Calculated properties

r2SCAN+rVV10 gives Y8AsTe4S3 (space group R-3m) a R(450 nm) of 24 %, a R(550 nm) of 36 %, a R(633 nm) of 43 % and a R(650 nm) of 43 %.
r²SCAN predicts that Y2PdSi3 (space group P6/mmm) has a R(450 nm) of 45 %, a R(550 nm) of 52 %, a R(633 nm) of 52 % and a R(650 nm) of 52 %.
r²SCAN predicts that W10Si3B3 (space group Fmm2) has a R(450 nm) of 51 %, a R(550 nm) of 62 %, a R(633 nm) of 70 % and a R(650 nm) of 70 %.
r²SCAN predicts that Sc3Rh4Sn (space group R-3m) has a R(450 nm) of 35 %, a R(550 nm) of 40 %, a R(633 nm) of 45 % and a R(650 nm) of 46 %.